Simulation summary

Compound, Method, Remark, Cahill-Pohl minimum thermal conductivity at 300 K [W/(m K)], Cahill-Pohl minimum thermal conductivity at high temperature [W/(m K)], Longitudinal speed of sound [km/s], Transverse speed of sound [km/s]
amorphous Si54Ca27La19 oxide, r²SCAN+rVV10, a learned potential made the glass, 0.94, 1.1, 5.41, 2.82
indium aluminum oxide glass (In0.61Al0.39O1.5), r²SCAN+rVV10, a learned potential made the glass, 1.0, 1.1, 5.42, 2.82
"B0.116C0.884:H glass (14 at.% H, 1.926 g/cc)", r²SCAN+rVV10, a learned potential made the glass, 1.8, 3.0, 10.7, 6.13
amorphous Si35Ti7Te58 oxide, r²SCAN+rVV10, a learned potential made the glass, 0.71, 0.76, 3.79, 2.23
"silicon lanthanum strontium oxide glass (La/(Si+La+Sr) = 0.19, Sr/(Si+La+Sr) = 0.1)", r²SCAN+rVV10, a learned potential made the glass, 0.90, 1.0, 4.97, 2.84
hafnium silicon zirconium oxide glass (Hf0.67Si0.26Zr0.07O2), r²SCAN+rVV10, a learned potential made the glass, 0.89, 0.98, 4.64, 2.49
"SiZrON glass (36.7 at.% Si, 4.1 at.% Zr, 14.2 at.% O and 45 at.% N)", r²SCAN+rVV10, a learned potential made the glass, 1.5, 2.0, 8.68, 4.96
"HfLaON glass (30.7 at.% Hf, 3.8 at.% La, 62.2 at.% O and 3.3 at.% N)", r²SCAN+rVV10, a learned potential made the glass, 0.89, 0.98, 4.68, 2.45
"silicon lanthanum aluminum oxide glass (La/(Si+La+Al) = 0.26, Al/(Si+La+Al) = 0.14)", r²SCAN+rVV10, a learned potential made the glass, 0.93, 1.0, 5.07, 2.85
"tantalum hafnium scandium oxide glass (Hf/(Ta+Hf+Sc) = 0.36, Sc/(Ta+Hf+Sc) = 0.27)", r²SCAN+rVV10, a learned potential made the glass, 0.88, 0.97, 4.65, 2.45
ITO glass (In:Sn = 68:32), r²SCAN+rVV10, a learned potential made the glass, 0.89, 0.99, 4.94, 2.48
"Ge–Si–S glass (14 at.% Ge, 36 at.% Si and 50 at.% S)", r²SCAN+rVV10, a learned potential made the glass; its conductivities tend to be high, 0.51, 0.53, 3.82, 2.18